First-principles data

With Boltzmann equation in the hybrid HSE06, we obtain for RaNiO3 (space group P63/mmc) (temperature: 300) a phonon ⟨Γ/ω⟩ at 300 K (HSE06, BTE) of 1.68 % and a wave-like tunneling fraction of κ$_L$ at 300 K from the Boltzmann transport equation with HSE06 of 1.22 %. Calculations on ordered CrMnFeGe$_{0.5}$Si$_{0.5}$ (space group P$\bar{4}$m2) with DFT (r2SCAN) yield a plasma energy of 2.94 eV, a √⟨v_F²⟩ of 2.53 ×10⁵ m/s, a ρ$_0$ × λ of 15.9 ×10⁻¹⁶ Ω m², a lowest plasma frequency ω$_p$ of 2.60 eV, an ω$_p$,max of 3.10 eV and a ρλ along the most favorable axis of 13.3 ×10⁻¹⁶ Ω m². Calculations on Y$_5$Os$_2$Si (yttrium osmium silicide) (space group I4/mcm) with DFT (r2SCAN) yield a heat of formation of -0.38 eV atom⁻¹. With optB88-vdW, we obtain for CuCdHgGaS4 (space group I-4) a calculated band-gap energy of 0.47 eV. With DFT (r2SCAN), we obtain for a (001) slab of TaNiP (tantalum nickel phosphide) (space group Pnma) (top layer Ni, then P) a displacement of surface nickel atoms away from the middle of the slab of -0.15 Å. With hybrid DFT (HSE06), we obtain for CdAl2GeAs4 (space group I-4) a calculated E$_g$ (direct) of 1.14 eV. Calculations on BiInSe3 (space group Cmc21) with r²SCAN+SOC (remark: The undoped crystal's own electrons and holes change the coefficient by 10 μV/K or more up to 10¹⁸ per cm³ at 900 K, and the second set's often at heavier doping and lower temperature too. Those values hang on the gap, and on giving electrons and holes the same relaxation time. r2SCAN usually makes a gap too narrow. HSE06 gives these bands a gap of 1.15 eV) yield a thermopower S (undoped, T = 600 K) of -306 μV/K and a thermopower S (undoped, T = 900 K) of -204 μV/K. Calculations on Cs$_2$N$_3$I (space group P4/mbm) with DFT (r2SCAN) yield an electron band mass of 0.65 m₀. With DFT (LDA), we obtain for CdI2-type HfSe$_2$ (-0.8% strain applied along the [1$\bar{1}$00] axis) a minimum optical phonon frequency ω$_{min}$ at the Γ point (imaginary modes negative) of 103.1 1/cm. Calculations on ordered Cd$_{0.5}$Zn$_{0.5}$S (space group Pmc2$_1$) with r²SCAN+rVV10 yield a mass density of 4.56 g/cm³, an energy relative to competing phases of 12 meV/atom and an E$_{coh}$ per atom of 3.15 eV atom⁻¹. Calculations on hexagonal ZrO with DFT (r2SCAN) yield a L* value of 81, a CIELAB a* of -6, a colour coordinate b* of 7 and a CIELAB chroma C* of 9. Calculations on SrCaSnCl$_6$ (strontium calcium tin chloride) (space group P4$_2$nm) with r²SCAN+rVV10 yield a heat of formation of -2.26 eV atom⁻¹. Calculations on Y4GaSe3 (space group I4/mmm) with DFT (r2SCAN) yield a mass density of 5.61 g/cm³, an energy relative to competing phases of -8 meV/atom, an E$_{coh}$ per atom of 5.14 eV atom⁻¹ and a D(E$_F$) of 0.25 per eV per atom. With MS-PBEl, we obtain for intermetallic LaMn$_2$Sn$_2$ (space group I4/mmm) (remark: not the ground state) a calculated band-gap energy of 0.00 eV. Calculations on Y2FeCo3 (space group P63/mmc) with DFT (r2SCAN) yield a heat of formation of -0.07 eV atom⁻¹. With HSE06+D3, we obtain for KTlBr4 (space group Pnna) a calculated band-gap energy of 2.93 eV. Calculations on Fe4Ir2GaSn (space group P-4m2) (on the lattice of Fe4Ir2GaGe) with hybrid DFT (HSE06) yield a calculated band-gap energy of 0.00 eV. With r²SCAN+U and HSE06, we obtain for CaAgFeF$_6$ (calcium silver iron fluoride) (space group P4$_2$nm) a largest ω$_{LO}$ among the polar modes of 559 1/cm. With hybrid DFT (HSE06), we obtain for LaYAu$_2$Ge$_2$ (lanthanum yttrium gold germanide) (space group P3m1) a calculated band-gap energy of 0.00 eV. With DFT (r2SCAN), we obtain for intermetallic Y$_{12}$Zn$_6$Sn (space group Im$\bar{3}$) a V$_{zz}$(Y) of -4.24 ×10²¹ V/m², an Y-site field-gradient asymmetry parameter of 0.29, a V$_{zz}$(Zn) of -3.86 ×10²¹ V/m², a Zn-site field-gradient asymmetry parameter of 0.20, a Zn NQCC (absolute value) of 11.4 MHz and a max. NQR freq. (Zn) of 3.39 MHz. Calculations on PuNi3-type GdFe$_3$ with DFT (r2SCAN) yield a L* value of 79, a CIELAB a* of 1, a colour coordinate b* of 3 and a CIELAB chroma C* of 3. With DFT (PBEsol), we obtain for URh2Ge2 (space group I4/mmm) (+1.6% uniaxial strain along [100]) a lattice parameter c of 10.31 Å, a mass density of 11.56 g/cm³, a nearest-neighbor distance averaged over all atoms of 2.568 Å, a shortest center-to-vertex distance in the Rh coordination polyhedron of 2.435 Å, a largest Rh–ligand distance in the first coordination shell of 2.449 Å and an average lateral strain of -0.591 %. In experiments on unstrained URh2Ge2 (ThCr2Si2 type, I4/mmm), a = 4.155, c = 9.771 Å (polycrystal). Calculations on BaThI$_6$ (barium thorium iodide) (space group Cc) with r²SCAN+rVV10 yield an energy above the hull (EAH) of 52 meV/atom, an E$_{coh}$ per atom of 3.77 eV atom⁻¹, a mass density of 4.88 g/cm³ and a formation energy E$_f$ calculated with spin–orbit coupling (SOC) of -1.595 eV atom⁻¹. With r²SCAN+rVV10 shifted to the HSE06 gap, we obtain for C12H9BrClN3O3 (space group Cc) an optical absorption edge at 1 μm⁻¹ (direct transitions only) of 3.36 eV, a calculated offset of the absorption onset above the band gap of 0.01 eV, an optical absorption edge at 10 μm⁻¹ (direct transitions only) of 3.40 eV, an absorption coefficient at 589 nm from direct transitions of 0.00 per μm and a theoretical maximum power conversion efficiency of a 0.5 μm thick solar cell from direct absorption of 1.9 %.